DFT results

hexagonal Mn$_{3}$Ge (P6$_{3}$/mmc) | DFT-r2SCAN | energy above hull 31 meV/atom | cohesive energy 3.51 eV/atom | states at Fermi level 0.59 per eV per atom | unenhanced Sommerfeld coefficient 5.52 mJ/(mol K²) | density 7.21 g/cm³; vs experiment: Mn3Ge (phase not stated): Sommerfeld coefficient = 22.48 mJ/(mol K²) (single crystal, fit over 2-15 K, low-temperature specific heat)
Ag$_{2}$AuIn (F$\bar{4}$3m) | DFT-r2SCAN | energy above hull 36 meV/atom | cohesive energy 3.00 eV/atom | states at Fermi level 0.26 per eV per atom | unenhanced Sommerfeld coefficient 2.44 mJ/(mol K²) | density 11.91 g/cm³ | formation energy with spin-orbit coupling -0.113 eV/atom
CaMg$_{2}$P$_{2}$ (P$\bar{3}$m1) | PET-OMAD-S (machine-learned potential) | lowest optical phonon at the zone centre (negative if imaginary) 162.3 cm⁻¹ | mean linear thermal expansion coefficient at 300 K 13.45 10⁻⁶/K | thermal expansion coefficient across the c axis at 300 K 11.21 10⁻⁶/K | thermal expansion coefficient along the c axis at 300 K 17.93 10⁻⁶/K | mean Grüneisen parameter at 300 K 1.266 | heat capacity at constant pressure at 300 K 113.95 J/(mol K)
LaSnBi (Cmcm) | r2SCAN+rVV10 | energy above hull 5 meV/atom | cohesive energy 4.28 eV/atom | states at Fermi level 0.34 per eV per atom | unenhanced Sommerfeld coefficient 2.40 mJ/(mol K²) | density 8.31 g/cm³ | formation energy with spin-orbit coupling -0.867 eV/atom
CrMo3Ru2 (R-3m), -1.2% biaxial strain in the (11-20) plane | PBEsol+DMFT | electronic heat capacity coefficient γ 8.268 mJ/(mol K²)
Pd$_{5}$AlGe (P4/mmm) | DFT-r2SCAN | energy above hull 17 meV/atom | cohesive energy 4.59 eV/atom | states at Fermi level 0.26 per eV per atom | unenhanced Sommerfeld coefficient 4.27 mJ/(mol K²) | density 9.81 g/cm³
Ga$_{7}$Al$_{8}$BiSb$_{16}$ (P1) | r2SCAN, harmonic, at constant volume | harmonic heat capacity at 298 K by r2SCAN 746 J/(mol K)
WCo$_{3}$, film, in (100) orientation,, ~8 Å slab cut parallel to the {0001} planes of the hexagonal parent structure | PBEsol+DMFT | electronic heat capacity coefficient γ 28.856 mJ/(mol K²)